Simulation summary

GGA-PBEsol run on ordered In₀.₅Al₁.₅O₃ (space group Cm) finished: unit cell volume (20 atoms) = 212.9 Å³
DFT-LDA run on SnNb₂ (space group I4/mmm) finished: unit cell volume = 109.1 Å³, number of atoms in the cell = 6
DFT-LDA run on Cu₂AgTi (space group Fm3̄m) finished: unit cell volume (16 atoms) = 212.8 Å³
r²SCAN run on USc₆O₁₂ (space group R3̄) finished: unit cell volume (hexagonal axes) = 678.3 Å³, number of formula units Z = 3
GGA-PBEsol run on AgCo₆ (space group P3̄m1) finished: unit cell volume = 158.7 Å³, number of atoms in the cell = 14
PET-OMat-S (machine-learned potential) run on Al₄OsFe (space group Pmc2₁) finished: unit cell volume (12 atoms) = 163.9 Å³, volume per atom = 13.66 Å³
GGA-PBE run on TaScB₄ (space group Pmmm) finished: unit cell volume = 56.65 Å³, number of atoms in the cell = 6
GGA-PBEsol run on K2BaMoWO8 (space group R3m) finished: unit cell volume (hexagonal axes) = 663.5 Å³, number of formula units Z = 3, volume per atom = 17.01 Å³
PBE+U run on Mn₄ZnFe₃O₁₂ (space group R3̄) finished: unit cell volume (hexagonal axes) = 628.8 Å³, number of atoms in the cell = 60
PW91 run on Ni (space group Fm-3m) finished: unit cell volume (4 atoms) = 43.56 Å³, volume per atom = 10.89 Å³
r²SCAN run on Zn₂CdS₃ (space group I4̄m2) finished: unit cell volume (12 atoms) = 256.4 Å³
GGA-PBEsol run on ordered PbS₀.₇₅Se₀.₂₅ (space group Pmmn) finished: unit cell volume (16 atoms) = 420.4 Å³
HSE03+SOC run on MoZrTi₆C₄ (space group R3m) finished: unit cell volume (hexagonal axes) = 481.6 Å³, number of atoms in the cell = 36
GGA-PBE run on GaScO₃ (space group P6₃/mmc) finished: unit cell volume (10 atoms) = 113.8 Å³, volume per atom = 11.38 Å³
vdW-DF3-opt1 run on Sc₂Sr₃O₆ (space group I4/mmm) finished: unit cell volume (22 atoms) = 325.3 Å³
PET-OMAD-S (machine-learned potential) run on BiIrZr (space group F4̄3m) finished: unit cell volume = 263.0 Å³, number of formula units Z = 4